| compound | space group | case | functional | remark | result |
|---|---|---|---|---|---|
| orthorhombic Ag6Mg6La | Immm | - | r²SCAN | - | plasma frequency 3.99 eV; rms Fermi velocity 4.90 ×10⁵ m/s; resistivity times mean free path 16.6 ×10⁻¹⁶ Ω m²; lowest plasma frequency 3.94 eV; highest plasma frequency 4.05 eV; resistivity times mean free path along best axis 15.9 ×10⁻¹⁶ Ω m² |
| monoclinic FeSrCs2Br6 | C2/m | - | r²SCAN+U+rVV10 | - | energy above hull 43 meV/atom; density 4.14 g/cm³ |
| RbKCoBr4 | P21/m | - | r²SCAN+U+rVV10 | - | net magnetic moment 0.00 μB/atom |
| tetragonal Mn2SiTe4 | I-4 | - | HSE06 | - | calculated least direct gap 1.98 eV; calculated band gap with spin-orbit coupling 1.37 eV |
| orthorhombic CuYBaTe2Se | Cmcm | Y-site Zr, in the growth environment that most promotes this defect | r²SCAN+rVV10 with HSE06 band edges | further charges may be stable | formation energy with Fermi level in mid gap 0.28 eV |
| monoclinic V4MgO8 | C2 | - | HSE06 | - | calculated band gap 1.95 eV |
| orthorhombic AgCsBr2 | Cmcm | - | HSE06 | - | calculated band gap 3.30 eV |
| rhombohedral barium chromate(V) | R-3m | - | HSE06 | - | calculated band gap 2.19 eV |